Calculated properties

L12 TiPd3 [Pm-3m], Ti 2p core level, reference: titanium, in space group 194 by r²SCAN → binding energy E_B (E_F = 0) 455.15 eV, BE shift 1.35 eV, initial-state component of the XPS chemical shift 1.73 eV, BE shift due to core-hole screening -0.38 eV
P2Rh2Sr [#139], P 2p3/2 core level by HSE06 → binding energy E_B (E_F = 0) 129.46 eV
beta-zirconium monosilicide, Si 2p3/2 core level by HSE06 → binding energy E_B (E_F = 0) 99.23 eV
B2 TiCo [Pm-3m], Ti 2p core level, reference: titanium, in space group 194 by r²SCAN → binding energy E_B (E_F = 0) 453.57 eV, BE shift -0.23 eV, initial-state component of the XPS chemical shift 0.27 eV, BE shift due to core-hole screening -0.50 eV